Computed values

Task: estimate the HSE06 result for BaTaBiO6 [No. 149].
Answer: conventional cell volume 149.1 Å³, number of atoms in the cell 9 and volume per atom 16.56 Å³

Q: What does r²SCAN+rVV10 give for TiWSSe3 [No. 156]?
A: The conventional cell volume is 123.0 Å³ and the number of formula units Z is 1.

Q: What does SevenNet-0 (machine-learned potential) give for CaZn2GaSi [No. 119]?
A: The conventional cell volume is 191.4 Å³, the number of formula units Z is 2 and the volume per atom is 19.14 Å³.

Q: What does MACE-MPA-0 (machine-learned potential) give for Nd3InN [No. 221]?
A: The conventional cell volume is 125.7 Å³ and the number of atoms in the cell is 5.

Task: estimate the r²SCAN+D3(BJ)-ATM result for SrLaNaSSe2 [No. 63].
Answer: conventional cell volume 651.4 Å³ and number of atoms in the cell 24

Q: What does PBEsol give for Cd5HgSe6 [No. 156]?
A: The conventional cell volume (12 atoms) is 339.1 Å³.

Task: estimate the PET-OMat-S (machine-learned potential) result for Al3P2As [No. 44].
Answer: conventional cell volume (Z = 2) 260.5 Å³ and volume per atom 21.71 Å³

Q: What does PBEsol give for GaAlSb2 [No. 166]?
A: The conventional cell volume (hexagonal axes) is 277.6 Å³ and the number of formula units Z is 3.

Q: What does r²SCAN+SOC give for CdTe?
A: The conventional cell volume (Z = 4) is 282.0 Å³.

Task: estimate the r²SCAN result for HfZrGeP [No. 160].
Answer: conventional cell volume (hexagonal axes) 233.3 Å³ and number of formula units Z 3

Q: What does r²SCAN give for Ba2CaB2Te2Se4 [No. 2]?
A: The conventional cell volume is 339.5 Å³ and the number of formula units Z is 1.

Task: estimate the PBEsol result for delta-MoN [No. 186].
Answer: conventional cell volume 157.3 Å³ and number of atoms in the cell 16

Q: What does LDA give for Sr2TiGeO6 [No. 123]?
A: The conventional cell volume (Z = 2) is 221.4 Å³.

Q: What does HSE06 give for LiCrSe2 [No. 160]?
A: The conventional cell volume (hexagonal axes) is 240.7 Å³, the number of atoms in the cell is 12 and the volume per atom is 20.06 Å³.

Task: estimate the r²SCAN+rVV10 result for La4Sb2Te [No. 122].
Answer: conventional cell volume 897.4 Å³ and number of atoms in the cell 28

Q: What does r²SCAN give for CaMg2Ga2 [No. 139]?
A: The conventional cell volume (10 atoms) is 225.3 Å³ and the volume per atom is 22.53 Å³.